[r²SCAN+rVV10] Pbcm TlF(100) on Pca21 Bi2MoO6(120): separation work = 0.28 J/m^2, minimum atom–atom distance between film and substrate = 2.81 Å, interfacial dipole shift = -0.33 eV
[r²SCAN+rVV10] TiN(001) on In2O3(01−12) (corundum structure) (remark: this method failed a lab check: a work of adhesion's change between two substrates): ideal work of separation (W_sep) = 1.88 J/m^2, work of adhesion (limited to the metal's work of cohesion) = 1.88 J/m^2, wetting angle θ = 86.9 degrees
[r²SCAN+rVV10] α-Al(100)/orthorhombic CaTiO3(010) stack (remark: this method failed a lab check: work of separation): separation work = 1.51 J/m^2
[r²SCAN+rVV10] α-W(111)/orthorhombic Ni2Ge(101) stack: separation work = 4.62 J/m^2, minimum atom–atom distance between film and substrate = 2.44 Å, contact potential difference Φ(W) − Φ(Ni2Ge) = -0.527 eV
[r²SCAN+rVV10] tetragonal Ta2Si(211)/monoclinic Sr2Ru3O10(110) stack: separation work = 5.66 J/m^2, minimum atom–atom distance between film and substrate = 1.63 Å, contact potential difference Φ(Ta2Si) − Φ(Sr2Ru3O10) = -1.26 eV
[r²SCAN+rVV10] Cu(111) on V-terminated V3Si(001) (A15 type): ideal work of separation (W_sep) = 3.37 J/m^2, work of adhesion (limited to the metal's work of cohesion) = 3.37 J/m^2, wetting angle θ = 35 degrees, film–substrate separation = 1.11 Å
[r²SCAN+rVV10] Pnnm PtO2(010) on R-3m MgB9N(01-15): separation work = 5.20 J/m^2, minimum atom–atom distance between film and substrate = 1.36 Å, interfacial dipole shift = 2.09 eV
[r²SCAN+rVV10] P31c Si3N4(10-10) on Pna21 MgGeN2(010): separation work = 2.59 J/m^2, minimum atom–atom distance between film and substrate = 1.78 Å, interfacial dipole shift = 2.66 eV